Calculated properties

At the r²SCAN level, tetragonal Sc2CuAu2ZnAl2 in P-4m2 shows an electric field gradient (EFG) V_zz at scandium nuclei of -0.46 ×10²¹ V/m², an EFG asymmetry parameter η at the Sc site of 0.89, a Sc quadrupolar coupling constant C_Q (absolute value) of 2.47 MHz, a highest Sc NQR frequency of 0.485 MHz, an electric field gradient (EFG) V_zz at copper nuclei of -0.20 ×10²¹ V/m² and an EFG asymmetry parameter η at the Cu site of 0.00.
According to r²SCAN, InAlRuO6 in P-31c has an electric field gradient (EFG) V_zz at oxygen nuclei of 5.13 ×10²¹ V/m², an EFG asymmetry parameter η at the O site of 0.21, an O quadrupolar coupling constant C_Q (absolute value) of 3.18 MHz and a highest O NQR frequency of 0.945 MHz.